Computed values

Crystal  Space group  Theory  Remark  Result
rhombohedral BiFeO3  R3c  HSE06  -  unit-cell volume (hexagonal axes) 376.6 Å³; number of formula units Z 6
NbAg3  Fm-3m  SOGGA  -  unit-cell volume (Z = 4) 265.3 Å³
Ni3Zn2  I4/mmm  r2SCAN  -  unit-cell volume (Z = 2) 113.5 Å³; volume per atom 11.35 Å³
Mn31OsN32  Pm-3m  r2SCAN  -  unit-cell volume 592.0 Å³; number of formula units Z 1
MoP2Ti  P63/mmc  PET-OMat-S (machine-learned potential)  -  unit-cell volume (8 atoms) 118.1 Å³; volume per atom 14.77 Å³
Hg2Mg3SeTe4  Cm  PET-OMAD-S (machine-learned potential)  -  unit-cell volume 648.6 Å³; number of formula units Z 2
B1 zirconium monocarbide  -  BLYP  -  unit-cell volume 108.2 Å³; number of atoms in the cell 8
covellite cupric sulfide  P63/mmc  HSE06+D3  -  unit-cell volume (12 atoms) 196.3 Å³
CuRb2S4V  Fddd  LDA  -  unit-cell volume (64 atoms) 1539 Å³
ZnCuP  P-62m  LDA  -  unit-cell volume 120.6 Å³; number of formula units Z 3
Ge2STe  P4/mmm  SevenNet-l3i5 (machine-learned potential)  -  unit-cell volume 95.83 Å³; number of formula units Z 1; volume per atom 23.96 Å³
F3SrTl  P4/nmm  r2SCAN  -  unit-cell volume 191.2 Å³; number of formula units Z 2
alpha-cristobalite germanium oxide  -  PBEsol  doubtful: two programs disagree under PBEsol  unit-cell volume 178.5 Å³; number of formula units Z 4
Al2Co3V  P4/mmm  r2SCAN  -  unit-cell volume (6 atoms) 70.32 Å³
BiS3Sb  C2/m  rev-vdW-DF2  -  unit-cell volume 498.4 Å³; number of formula units Z 4
NaNiSb2  P-3m1  PBEsol  -  unit-cell volume (Z = 1) 92.80 Å³